Q: What does PBEsol give for orthorhombic In<sub>3</sub>Ga<sub>3</sub>PSb<sub>5</sub> [Pmm2, no. 25]?
A: The average volume per atom is 23.7 Å³/atom.